Calculated properties

r²SCAN+rVV10 gives Sn$_3$Se$_2$S$_4$ [C2/m, monoclinic] a unit cell volume (Z = 2) of 436.3 Å³.

r²SCAN gives Sr2Pt2Al3 [C2/m] a volume of the unit cell of 311.2 Å³ and a number of atoms in the cell of 14.

r²SCAN predicts that dihafnium selenide [P6$_3$/mmc, hexagonal] has a unit cell volume (Z = 2) of 125.3 Å³ and a volume per atom of 20.88 Å³.

BLYP gives InAlN2 [R-3m] a cell volume V (hexagonal axes) of 136.2 Å³ and a number of atoms in the cell of 12.

GGA-PBEsol predicts that niobium diantimonide [C2/m, monoclinic] has a volume of the conventional unit cell (12 atoms) of 265.9 Å³.

DFT-LDA gives Li$_2$SnSe$_3$ [Imm2, orthorhombic] a unit cell volume of 289.0 Å³ and a number of atoms in the cell of 12.

GGA-PBEsol gives Ni3Te2 [P21/m] a conventional cell volume (10 atoms) of 166.4 Å³.

GGA-PBEsol predicts that rocksalt magnesium sulfide [Fm-3m, cubic] has a volume of the conventional unit cell (8 atoms) of 138.9 Å³.

OFR2 predicts that In$_2$AlGaS$_4$ [Cm, monoclinic] has a cell volume V of 371.4 Å³ and a number of formula units Z of 2.

MACE-MPA-0 (machine-learned potential) predicts that La$_4$FeOsRh$_2$Si$_8$ [Cm, monoclinic] has a conventional cell volume (Z = 2) of 604.3 Å³.

r²SCAN predicts that LiRh$_3$B [Pm-3m, cubic] has a unit cell volume of 66.00 Å³ and a number of formula units Z of 1.

r²SCAN predicts that Y$_7$Ir$_6$ [P4/mmm, tetragonal] has a unit cell volume (13 atoms) of 280.5 Å³ and a volume per atom of 21.58 Å³.